Simulation summary

CHGNet 0.3.0+D3(BJ) (machine-learned potential) run on MoSTe, sheet, two layers, turned 180°, Te over S finished: interlayer binding energy Eb of the two sheets = 0.523 J m-2
LDA run on Se2Sn, two-dimensional crystal, 2L, θ = 180°, Se atop Se finished: interlayer binding energy Eb of the two sheets = 0.075 J m-2
PBE+D3(BJ) run on Bi2Te3, two-dimensional crystal, 2L, θ = 180°, Te atop Te finished: interlayer binding energy Eb of the two sheets = 0.225 J m-2
PBE+D3(BJ) run on PtTe2, two-dimensional crystal, double layer, interlayer rotation 180°, Te at the Pt top site finished: interlayer binding energy Eb of the two sheets = 0.633 J m-2